First-principles data

We ran DFT-r2SCAN on VOs (Pm-3m, no. 221) and found that its net magnetic moment per f.u. is 0.73 μB. We ran DFT-PBEsol on mu-Nb6Co7 (remark: the magnetic order is undecided) and found that its net moment per formula unit is 1.12 μB. We ran DFT-r2SCAN on KPdRuF7 (C2/c, no. 15) and found that its total magnetic moment is 0.00 μB per formula unit. We ran DFT-r2SCAN on CsGaS3 (Cc) and found that its total spin moment is 0.00 μB per formula unit. When ullmannite-type NiSbSe is calculated with DFT-PBE, the total spin moment per formula unit is 0.00 μB. When Co3Zn (P-6m2, no. 187) is calculated with DFT-HSE06 (remark: doubtful: the cells may be in different spin or electronic states, so their differences needn't come from the stated change; another spin order may be lower), the magnetic moment per formula unit is 5.30 μB. We ran DFT-r2SCAN on Bi2Zn3B7N7 (P3) and found that its net magnetic moment per f.u. is 0.00 μB. We ran r2SCAN+U on delafossite CuCrO2 and found that its magnetic moment is 0.00 μB per formula unit. When MnGa (R-3m, no. 166) is calculated with DFT-r2SCAN, the net magnetic moment per f.u. is 0.00 μB. We ran DFT-r2SCAN on CrAl2 (I4/mmm, no. 139) and found that its net magnetic moment is 0.00 μB per formula unit. We ran DFT-r2SCAN on SrZr5O11 (P2_1/c, no. 14) and found that its magnetic moment per formula unit is 0.00 μB. We ran DFT-r2SCAN on YbNi3 (R-3m) (remark: the magnetic order is undecided) and found that its net magnetic moment is 1.34 μB per formula unit.